DFT results

| compound | symmetry | theory | conventional cell volume [Å³] | number of atoms in the cell |
|---|---|---|---|---|
| Hf$_4$Ir$_4$Co$_2$Ni$_2$AlGa$_3$ | Fmm2 | PBEsol | 932.2 | 64 |